Simulation summary

compound  symmetry  method  remark  net magnetic moment [μB per formula unit]
Hf$_{3}$Tc$_{2}$In  No. 123  DFT-r2SCAN  -  0.00
Al4SiC4  Pnma  r2SCAN+rVV10  -  0.00
OsIrSiP$_{7}$  No. 7  r2SCANh  -  0.00
BaMnGe  No. 129  WC  other calculations of this phase find no net moment  3.53